Computed values

Q: What does PBEsol give for KLaRu2O6 (space group P4/mmm)?
A: The unit cell volume is 119.2 Å³ and the number of formula units Z is 1.

Task: estimate the PBEsol result for ordered Si0.5Ge0.25Sn0.25 (space group #115).
Answer: unit cell volume (4 atoms) 96.35 Å³

Q: What does r2SCAN give for LiRuIn2 intermetallic (space group #225)?
A: The unit cell volume (Z = 4) is 270.1 Å³.

Task: estimate the MACE-MPA-0 (machine-learned potential) result for CsMgZn3Bi3 intermetallic (space group #25).
Answer: unit cell volume 254.2 Å³ and number of formula units Z 1

Task: estimate the PBEsol result for Ba2TiSnO6 (space group P4mm).
Answer: unit cell volume 135.1 Å³ and number of atoms in the cell 10

Q: What does PET-OMat-S (machine-learned potential) give for SbInNi2O6 (space group #146) (remark: not the ground state)?
A: The unit cell volume (hexagonal axes) is 344.4 Å³ and the number of atoms in the cell is 30.

Q: What does BKS (force field) give for low cristobalite (SiO2)?
A: The unit cell volume is 158.0 Å³ and the number of formula units Z is 4.

Q: What does r2SCAN+D3(BJ)-ATM give for ordered Hf0.5Zr0.5O2 (space group #119)?
A: The unit cell volume is 169.5 Å³, the number of atoms in the cell is 12 and the volume per atom is 14.12 Å³.